First-principles data

1. Zr3Al (Pm-3n): DFT (r2SCAN) avg. Bader vol. (Zr) 19.9 Å3, avg. Bader vol. (Al) 25.4 Å3
2. Hg2SeS (P3m1): r2SCAN+rVV10 density of electronic states at ε_F 0.008 per eV per atom